{"compound": "ZnHg4S2Te3", "space_group": "#160", "method": "PBEsol", "unit-cell volume (hexagonal axes, 30 atoms) [Å³]": 880.8, "volume per atom [Å³]": 29.36}
{"compound": "FrLi3Al8Sb4Te8", "space_group": "I-4m2", "method": "r2SCAN+D4", "unit-cell volume [Å³]": 1476, "number of formula units Z": 2}
{"compound": "AlB2-type LuB2", "space_group": "#191", "method": "LDA", "conventional cell volume [Å³]": 31.99, "number of formula units Z": 1}
{"compound": "CdZnBe2Se4", "space_group": "#82", "method": "HISS", "volume of the conventional unit cell [Å³]": 332.3, "number of atoms in the cell": 16}